Formula  Symmetry  Functional  Result
TlAgZnF6  P-31c  r2SCAN meta-GGA  √⟨u_c²⟩ of F at 298 K 0.179 angstrom; rms vibrational amplitude of fluorine in a direction perpendicular to c at 298 K 0.156 angstrom
CsAlF4·2H2O  C2/c  r2SCAN meta-GGA  rms displacement of F along the a axis at 298 K 0.128 angstrom; F rms displacement from equilibrium along b, ⟨u_b²⟩^(1/2), at 298 K 0.150 angstrom; √⟨u_c²⟩ of F at 298 K 0.144 angstrom
Y3ScS6  R-3  r2SCAN meta-GGA  √⟨u_c²⟩ of Y at 298 K 0.093 angstrom; rms vibrational amplitude of yttrium in a direction perpendicular to c at 298 K 0.090 angstrom; √⟨u_c²⟩ of Sc at 298 K 0.096 angstrom; rms vibrational amplitude of scandium in a direction perpendicular to c at 298 K 0.090 angstrom; √⟨u_c²⟩ of S at 298 K 0.105 angstrom; rms vibrational amplitude of sulfur in a direction perpendicular to c at 298 K 0.093 angstrom
NaInS2  R-3m  r2SCAN meta-GGA  √⟨u_c²⟩ of Na at 298 K 0.123 angstrom; rms vibrational amplitude of sodium in a direction perpendicular to c at 298 K 0.134 angstrom; √⟨u_c²⟩ of In at 298 K 0.106 angstrom; rms vibrational amplitude of indium in a direction perpendicular to c at 298 K 0.086 angstrom; √⟨u_c²⟩ of S at 298 K 0.095 angstrom; rms vibrational amplitude of sulfur in a direction perpendicular to c at 298 K 0.092 angstrom
tantalum pentafluoride  C2/m  r2SCAN+rVV10  rms displacement of Ta along the a axis at 298 K 0.108 angstrom; Ta rms displacement from equilibrium along b, ⟨u_b²⟩^(1/2), at 298 K 0.103 angstrom; √⟨u_c²⟩ of Ta at 298 K 0.115 angstrom; rms displacement of F along the a axis at 298 K 0.144 angstrom; F rms displacement from equilibrium along b, ⟨u_b²⟩^(1/2), at 298 K 0.142 angstrom; √⟨u_c²⟩ of F at 298 K 0.145 angstrom
CaCuP  P63/mmc  r2SCAN meta-GGA  √⟨u_c²⟩ of Ca at 298 K 0.085 angstrom; rms vibrational amplitude of calcium in a direction perpendicular to c at 298 K 0.088 angstrom; √⟨u_c²⟩ of Cu at 298 K 0.095 angstrom; rms vibrational amplitude of copper in a direction perpendicular to c at 298 K 0.082 angstrom; √⟨u_c²⟩ of P at 298 K 0.099 angstrom; rms vibrational amplitude of phosphorus in a direction perpendicular to c at 298 K 0.073 angstrom
Mg6CdZnO8  P4/mmm  r2SCAN meta-GGA  √⟨u_c²⟩ of O at 298 K 0.071 angstrom; rms vibrational amplitude of oxygen in a direction perpendicular to c at 298 K 0.072 angstrom
Y3RuO7  C2221  r2SCAN meta-GGA  rms displacement of O along the a axis at 298 K 0.099 angstrom; O rms displacement from equilibrium along b, ⟨u_b²⟩^(1/2), at 298 K 0.085 angstrom; √⟨u_c²⟩ of O at 298 K 0.076 angstrom
sodium hydrogen selenate  P21/c  r2SCAN meta-GGA  rms displacement of Se along the a axis at 298 K 0.110 angstrom; Se rms displacement from equilibrium along b, ⟨u_b²⟩^(1/2), at 298 K 0.110 angstrom; √⟨u_c²⟩ of Se at 298 K 0.114 angstrom; rms displacement of O along the a axis at 298 K 0.142 angstrom; O rms displacement from equilibrium along b, ⟨u_b²⟩^(1/2), at 298 K 0.137 angstrom; √⟨u_c²⟩ of O at 298 K 0.144 angstrom
Sr4Hf3SnO12  P-1  r2SCAN meta-GGA  rms displacement of Sr along the a axis at 298 K 0.082 angstrom; Sr rms displacement from equilibrium along b, ⟨u_b²⟩^(1/2), at 298 K 0.088 angstrom; √⟨u_c²⟩ of Sr at 298 K 0.084 angstrom; rms displacement of Hf along the a axis at 298 K 0.054 angstrom; Hf rms displacement from equilibrium along b, ⟨u_b²⟩^(1/2), at 298 K 0.054 angstrom; √⟨u_c²⟩ of Hf at 298 K 0.054 angstrom
CuAl5Te8  C2  r2SCAN+rVV10  rms displacement of Te along the a axis at 298 K 0.110 angstrom; Te rms displacement from equilibrium along b, ⟨u_b²⟩^(1/2), at 298 K 0.110 angstrom; √⟨u_c²⟩ of Te at 298 K 0.109 angstrom
MgIn2HfO6  R3  r2SCAN meta-GGA  √⟨u_c²⟩ of O at 298 K 0.079 angstrom; rms vibrational amplitude of oxygen in a direction perpendicular to c at 298 K 0.072 angstrom
Ba3Sc2O5Te  P4/mmm  r2SCAN meta-GGA  √⟨u_c²⟩ of Ba at 298 K 0.095 angstrom; rms vibrational amplitude of barium in a direction perpendicular to c at 298 K 0.086 angstrom; √⟨u_c²⟩ of Sc at 298 K 0.074 angstrom; rms vibrational amplitude of scandium in a direction perpendicular to c at 298 K 0.069 angstrom; √⟨u_c²⟩ of O at 298 K 0.107 angstrom; rms vibrational amplitude of oxygen in a direction perpendicular to c at 298 K 0.091 angstrom
Eu3(BO3)2  C2/c  r2SCAN meta-GGA  rms displacement of Eu along the a axis at 298 K 0.088 angstrom; Eu rms displacement from equilibrium along b, ⟨u_b²⟩^(1/2), at 298 K 0.079 angstrom; √⟨u_c²⟩ of Eu at 298 K 0.090 angstrom; rms displacement of B along the a axis at 298 K 0.088 angstrom; B rms displacement from equilibrium along b, ⟨u_b²⟩^(1/2), at 298 K 0.076 angstrom; √⟨u_c²⟩ of B at 298 K 0.093 angstrom
spodiosite-type Ca2CrO4Cl  -  r2SCAN+U  rms displacement of Cl along the a axis at 298 K 0.126 angstrom; Cl rms displacement from equilibrium along b, ⟨u_b²⟩^(1/2), at 298 K 0.136 angstrom; √⟨u_c²⟩ of Cl at 298 K 0.104 angstrom; rms displacement of O along the a axis at 298 K 0.094 angstrom; O rms displacement from equilibrium along b, ⟨u_b²⟩^(1/2), at 298 K 0.093 angstrom; √⟨u_c²⟩ of O at 298 K 0.098 angstrom
CrB-type ScGa  -  r2SCAN meta-GGA  rms displacement of Sc along the a axis at 298 K 0.086 angstrom; Sc rms displacement from equilibrium along b, ⟨u_b²⟩^(1/2), at 298 K 0.081 angstrom; √⟨u_c²⟩ of Sc at 298 K 0.090 angstrom; rms displacement of Ga along the a axis at 298 K 0.090 angstrom; Ga rms displacement from equilibrium along b, ⟨u_b²⟩^(1/2), at 298 K 0.083 angstrom; √⟨u_c²⟩ of Ga at 298 K 0.078 angstrom
CsK2Sc(PO4)2  P-3m1  r2SCAN meta-GGA  √⟨u_c²⟩ of P at 298 K 0.079 angstrom; rms vibrational amplitude of phosphorus in a direction perpendicular to c at 298 K 0.068 angstrom; √⟨u_c²⟩ of O at 298 K 0.128 angstrom; rms vibrational amplitude of oxygen in a direction perpendicular to c at 298 K 0.114 angstrom
CuMo2SbO8  C2/c  r2SCAN meta-GGA  rms displacement of Sb along the a axis at 298 K 0.078 angstrom; Sb rms displacement from equilibrium along b, ⟨u_b²⟩^(1/2), at 298 K 0.076 angstrom; √⟨u_c²⟩ of Sb at 298 K 0.092 angstrom; rms displacement of O along the a axis at 298 K 0.089 angstrom; O rms displacement from equilibrium along b, ⟨u_b²⟩^(1/2), at 298 K 0.097 angstrom; √⟨u_c²⟩ of O at 298 K 0.092 angstrom
CuZn2GaTe4  I-42m  r2SCAN+rVV10  √⟨u_c²⟩ of Cu at 298 K 0.126 angstrom; rms vibrational amplitude of copper in a direction perpendicular to c at 298 K 0.125 angstrom; √⟨u_c²⟩ of Zn at 298 K 0.119 angstrom; rms vibrational amplitude of zinc in a direction perpendicular to c at 298 K 0.121 angstrom; √⟨u_c²⟩ of Ga at 298 K 0.106 angstrom; rms vibrational amplitude of gallium in a direction perpendicular to c at 298 K 0.108 angstrom
GeSiS3  P21/c  r2SCAN+rVV10  rms displacement of S along the a axis at 298 K 0.119 angstrom; S rms displacement from equilibrium along b, ⟨u_b²⟩^(1/2), at 298 K 0.141 angstrom; √⟨u_c²⟩ of S at 298 K 0.110 angstrom
molybdomenite (lead selenite)  -  r2SCAN+rVV10  rms displacement of Pb along the a axis at 298 K 0.111 angstrom; Pb rms displacement from equilibrium along b, ⟨u_b²⟩^(1/2), at 298 K 0.141 angstrom; √⟨u_c²⟩ of Pb at 298 K 0.115 angstrom; rms displacement of Se along the a axis at 298 K 0.094 angstrom; Se rms displacement from equilibrium along b, ⟨u_b²⟩^(1/2), at 298 K 0.114 angstrom; √⟨u_c²⟩ of Se at 298 K 0.096 angstrom
BaMgTe2O7  Ama2  r2SCAN meta-GGA  rms displacement of Ba along the a axis at 298 K 0.088 angstrom; Ba rms displacement from equilibrium along b, ⟨u_b²⟩^(1/2), at 298 K 0.092 angstrom; √⟨u_c²⟩ of Ba at 298 K 0.082 angstrom; rms displacement of Mg along the a axis at 298 K 0.072 angstrom; Mg rms displacement from equilibrium along b, ⟨u_b²⟩^(1/2), at 298 K 0.086 angstrom; √⟨u_c²⟩ of Mg at 298 K 0.073 angstrom
Li4RhSbO6  C2  r2SCAN meta-GGA  rms displacement of Sb along the a axis at 298 K 0.056 angstrom; Sb rms displacement from equilibrium along b, ⟨u_b²⟩^(1/2), at 298 K 0.056 angstrom; √⟨u_c²⟩ of Sb at 298 K 0.063 angstrom; rms displacement of O along the a axis at 298 K 0.075 angstrom; O rms displacement from equilibrium along b, ⟨u_b²⟩^(1/2), at 298 K 0.076 angstrom; √⟨u_c²⟩ of O at 298 K 0.077 angstrom
BaCu4TiO(PO4)4  P4212  r2SCAN meta-GGA  √⟨u_c²⟩ of P at 298 K 0.078 angstrom; rms vibrational amplitude of phosphorus in a direction perpendicular to c at 298 K 0.068 angstrom; √⟨u_c²⟩ of O at 298 K 0.099 angstrom; rms vibrational amplitude of oxygen in a direction perpendicular to c at 298 K 0.095 angstrom
K2HfF6  C2/c  r2SCAN meta-GGA  rms displacement of F along the a axis at 298 K 0.125 angstrom; F rms displacement from equilibrium along b, ⟨u_b²⟩^(1/2), at 298 K 0.119 angstrom; √⟨u_c²⟩ of F at 298 K 0.132 angstrom
defect chalcopyrite cadmium aluminum selenide  I-4  r2SCAN+rVV10  √⟨u_c²⟩ of Cd at 298 K 0.135 angstrom; rms vibrational amplitude of cadmium in a direction perpendicular to c at 298 K 0.119 angstrom; √⟨u_c²⟩ of Al at 298 K 0.101 angstrom; rms vibrational amplitude of aluminum in a direction perpendicular to c at 298 K 0.105 angstrom; √⟨u_c²⟩ of Se at 298 K 0.107 angstrom; rms vibrational amplitude of selenium in a direction perpendicular to c at 298 K 0.106 angstrom
TiPtSi  Pnma  r2SCAN meta-GGA  rms displacement of Si along the a axis at 298 K 0.066 angstrom; Si rms displacement from equilibrium along b, ⟨u_b²⟩^(1/2), at 298 K 0.063 angstrom; √⟨u_c²⟩ of Si at 298 K 0.063 angstrom
BaSr2Fe2O6  I4/mmm  r2SCAN+U  √⟨u_c²⟩ of O at 298 K 0.098 angstrom; rms vibrational amplitude of oxygen in a direction perpendicular to c at 298 K 0.093 angstrom
CuPdP2O7  C2/c  r2SCAN meta-GGA  rms displacement of P along the a axis at 298 K 0.069 angstrom; P rms displacement from equilibrium along b, ⟨u_b²⟩^(1/2), at 298 K 0.081 angstrom; √⟨u_c²⟩ of P at 298 K 0.073 angstrom; rms displacement of O along the a axis at 298 K 0.086 angstrom; O rms displacement from equilibrium along b, ⟨u_b²⟩^(1/2), at 298 K 0.109 angstrom; √⟨u_c²⟩ of O at 298 K 0.100 angstrom
TlTeF5  Pnma  r2SCAN+rVV10  rms displacement of F along the a axis at 298 K 0.190 angstrom; F rms displacement from equilibrium along b, ⟨u_b²⟩^(1/2), at 298 K 0.190 angstrom; √⟨u_c²⟩ of F at 298 K 0.183 angstrom
CdZn4Se4S  Imm2  r2SCAN meta-GGA  rms displacement of Cd along the a axis at 298 K 0.124 angstrom; Cd rms displacement from equilibrium along b, ⟨u_b²⟩^(1/2), at 298 K 0.124 angstrom; √⟨u_c²⟩ of Cd at 298 K 0.122 angstrom; rms displacement of Zn along the a axis at 298 K 0.113 angstrom; Zn rms displacement from equilibrium along b, ⟨u_b²⟩^(1/2), at 298 K 0.114 angstrom; √⟨u_c²⟩ of Zn at 298 K 0.115 angstrom
Ag2FeSnSe4  Pmn21  r2SCAN+rVV10  rms displacement of Sn along the a axis at 298 K 0.124 angstrom; Sn rms displacement from equilibrium along b, ⟨u_b²⟩^(1/2), at 298 K 0.131 angstrom; √⟨u_c²⟩ of Sn at 298 K 0.124 angstrom; rms displacement of Se along the a axis at 298 K 0.150 angstrom; Se rms displacement from equilibrium along b, ⟨u_b²⟩^(1/2), at 298 K 0.137 angstrom; √⟨u_c²⟩ of Se at 298 K 0.137 angstrom